compound, space group, method, result
tetragonal Ni5Mo, "P4/mmm, #123", DFT-PBEsol, unit-cell volume 67.23 Å³; number of atoms in the cell 6
monoclinic Ga2Cd2CaN4, "Cm, #8", PET-OMat-S (machine-learned potential), unit-cell volume (Z = 2) 257.0 Å³; volume per atom 14.28 Å³
tetragonal Pt2CoCr, "P4/mmm, #123", DFT-r2SCAN, unit-cell volume 55.76 Å³; number of formula units Z 1; volume per atom 13.94 Å³
Cd3ZnTe4, Cm, DFT-HSE06, unit-cell volume 539.4 Å³; number of atoms in the cell 16
tetragonal CuNiCoMo, "I-4m2, #119", PET-OMat-S (machine-learned potential), unit-cell volume 96.25 Å³; number of atoms in the cell 8
tetragonal LiKTe, "P4/nmm, #129", PET-OMAD-S (machine-learned potential), unit-cell volume 174.1 Å³; number of formula units Z 2
tetragonal GaAl2CuMn2, "I4/mmm, #139", PET-OMat-S (machine-learned potential), unit-cell volume (24 atoms) 319.8 Å³; volume per atom 13.32 Å³
trigonal Al4Ga2O9, "P-3c1, #165", DFT-HSE06, unit-cell volume (30 atoms) 265.5 Å³